Simulation summary

GGA-PBEsol gives the Ag-Cu-Co-Sn compound AgCu4CoSn2 (Pmm2) (-2% (010) biaxial strain) a direction-averaged in-plane stress σ_ip (positive for tension) of -3.763 GPa.